formula  symmetry  case  method  remark  result
monoclinic Ba2LaTaO6 (barium lanthanum tantalum oxide)  C2/m  point defect Va_{O}, 8j, frac. coords. 0.04 0.27 0.31  r²SCAN with HSE06 band edges  further charges may be stable  luminescence band width at 300 K for capture of a hole by the defect with charge +1 0.60 eV
monoclinic NaSbS2  C2/c  S vacancy  r²SCAN with HSE06 band edges  -  emission FWHM at 300 K for electron capture in charge state +2 0.38 eV
forsterite (Mg2O4Si)  Pnma  point defect Mg_{i}  r²SCAN with HSE06 band edges  further charges may be stable  luminescence band width at 300 K for capture of a hole by the defect with charge +1 0.70 eV
huntite-type Al3B4HoO12  -  point defect Zr_{Ho}  r²SCAN with HSE06 band edges  -  luminescence band width at 300 K for capture of a hole by the defect with charge 0 0.74 eV
tetragonal ordered AgGa0.5Al0.5Te2  I-4  point defect Ga_{Ag}, 2a site at (0, 0, 0)  r²SCAN+rVV10 with HSE06 band edges  further charges may be stable  emission FWHM at 300 K for electron capture in charge state +2 0.28 eV
trigonal Li4P2S6  P-3m1  point defect N_{S}, lattice site 6i, frac. coords [0.44, 0.56, 0.75]  r²SCAN with HSE06 band edges  -  emission FWHM at 300 K for electron capture in charge state 0 0.59 eV
CaMgGe2O6  C2/c  Eu on Ca's site  r²SCAN with HSE06 band edges  -  luminescence band width at 300 K for capture of a hole by the defect with charge 0 0.54 eV
anatase (O2Ti)  -  point defect La_{Ti}  DD-RSH-CAM  -  emission FWHM at 300 K for electron capture in charge state 0 0.81 eV
SrSnO3  Imma  O vacancy, site 8g at 0.25 0.04 0.25  r²SCAN with HSE06 band edges  further charges may be stable; The perfect crystal gains by a distortion that a defect or a carrier set off in another calculation, so it is probably unstable at 0 K, and these numbers are for the undistorted form  luminescence band width at 300 K for capture of a hole by the defect with charge +1 0.63 eV
cubic Ca6SnO8 (calcium tin oxide)  Fm-3m  point defect Ca_{Sn}  r²SCAN with HSE06 band edges  further charges may be stable  emission FWHM at 300 K for electron capture in charge state -1 0.57 eV
B1 BaO  -  point defect Va_{Ba}  r²SCAN with HSE06 band edges  -  emission FWHM at 300 K for electron capture in charge state -1 0.47 eV
wurtzite MgTe  P63mc  Sc on Mg's site  r²SCAN+rVV10 with HSE06 band edges  -  luminescence band width at 300 K for capture of a hole by the defect with charge 0 0.30 eV
Ba2GaNbO6  Fm-3m  Ga on Nb's site  r²SCAN with HSE06 band edges  -  emission FWHM at 300 K for electron capture in charge state -1 0.56 eV
orthorhombic F2Mg2O3Se  Pnma  point defect Sc_{Mg}  r²SCAN with HSE06 band edges  further charges may be stable  luminescence band width at 300 K for capture of a hole by the defect with charge -1 0.72 eV
BaMg5As4  P-3m1  As vacancy, site 2d at 1/3 2/3 0.39  r²SCAN with HSE06 band edges  further charges may be stable  emission FWHM at 300 K for electron capture in charge state +2 0.37 eV
Na3OCl  Pm-3m  Cl vacancy  r²SCAN with HSE06 band edges  -  luminescence band width at 300 K for capture of a hole by the defect with charge 0 0.59 eV
alpha-PbO  P4/nmm  O vacancy  r²SCAN+rVV10 with HSE06 band edges  further charges may be stable  luminescence band width at 300 K for capture of a hole by the defect with charge 0 0.41 eV
tetragonal Zn2SnSe4 (zinc tin selenide)  I-4  point defect Zn_{Sn}  r²SCAN+rVV10 with HSE06 band edges  further charges may be stable  emission FWHM at 300 K for electron capture in charge state -1 0.32 eV
orthorhombic BLa3N2O3  Pnma  point defect C_{N}, 4c site (0.24, 0.25, 0.3)  r²SCAN with HSE06 band edges  -  luminescence band width at 300 K for capture of a hole by the defect with charge -1 0.52 eV
monoclinic Sr3ScP3 (strontium scandium phosphide)  P2_1/c  point defect S_{P}, 4e Wyckoff site, (x, y, z) = (0.38, 0.08, 0.66)  r²SCAN+rVV10 with HSE06 band edges  further charges may be stable  luminescence band width at 300 K for capture of a hole by the defect with charge 0 0.25 eV
monoclinic Al2Ca4O11Si2  C2  point defect Al_{Si}  r²SCAN with HSE06 band edges  further charges may be stable  emission FWHM at 300 K for electron capture in charge state 0 0.76 eV
orthorhombic SbScTe3  Pnma  point defect Va_{Te}, 4c site (0.29, 0.25, 0.21)  r²SCAN+rVV10 with HSE06 band edges  further charges may be stable  emission FWHM at 300 K for electron capture in charge state 0 0.26 eV
chalcopyrite-type P2SiZn  -  point defect Cr_{Zn}  r²SCAN with HSE06 band edges  -  emission FWHM at 300 K for electron capture in charge state +1 0.22 eV
quartz-type GeO2  -  point defect Ge_{i}  r²SCAN with HSE06 band edges  further charges may be stable  emission FWHM at 300 K for electron capture in charge state +4 0.59 eV
Mg3Te2Se  Cc  Li on Mg's site, site 4a at 0 0.07 0  r²SCAN+rVV10 with HSE06 band edges  further charges may be stable  emission FWHM at 300 K for electron capture in charge state 0 0.44 eV
tetragonal MgAs2 (magnesium arsenide)  I4_122  point defect Se_{As}  r²SCAN with HSE06 band edges  -  luminescence band width at 300 K for capture of a hole by the defect with charge 0 0.40 eV
InSbS3  Pnma  Sb vacancy  r²SCAN+rVV10 with HSE06 band edges  further charges may be stable  emission FWHM at 300 K for electron capture in charge state -2 0.32 eV
monoclinic CaF2Na2O7Si2Zr  P2_1/c  point defect Va_{Na}, 4e Wyckoff site, (x, y, z) = (0.11, 0.07, 0.12)  r²SCAN with HSE06 band edges  further charges may be stable  emission FWHM at 300 K for electron capture in charge state 0 0.85 eV
monoclinic SrGa2O4 (strontium gallium oxide)  P2_1/c  point defect Mg_{Ga}, 4e Wyckoff site, (x, y, z) = (0.3, 0.59, 0.89)  r²SCAN with HSE06 band edges  further charges may be stable  emission FWHM at 300 K for electron capture in charge state 0 0.78 eV
tetragonal ordered Al2CSe0.5S0.5  I-4  point defect Va_{S}  r²SCAN with HSE06 band edges  further charges may be stable  luminescence band width at 300 K for capture of a hole by the defect with charge +1 0.44 eV
trigonal AlO6ScTe  P-31c  point defect Va_{Al}  r²SCAN with HSE06 band edges  further charges may be stable  emission FWHM at 300 K for electron capture in charge state -2 0.72 eV
Sr9Cu2Zn4O14  C2/m  Cu vacancy  r²SCAN with HSE06 band edges  -  emission FWHM at 300 K for electron capture in charge state 0 0.53 eV